Computed values

Ca2PtB10 (Pbam) by DFT-r2SCAN -> ωp 1.18 eV, root-mean-square Fermi velocity 3.63 ×10⁵ m/s, bulk resistivity × electron mean free path 135 ×10⁻¹⁶ Ω m², smallest intraband plasma frequency 0.79 eV, ωp,max 1.47 eV, resistivity scaling figure of merit ρλ for the best axis 92.0 ×10⁻¹⁶ Ω m²
hexagonal Zr4C2AsS (P-6m2) by DFT-r2SCAN -> ωp 3.72 eV, root-mean-square Fermi velocity 4.81 ×10⁵ m/s, bulk resistivity × electron mean free path 17.9 ×10⁻¹⁶ Ω m², smallest intraband plasma frequency 2.09 eV, ωp,max 4.31 eV, resistivity scaling figure of merit ρλ for the best axis 13.6 ×10⁻¹⁶ Ω m²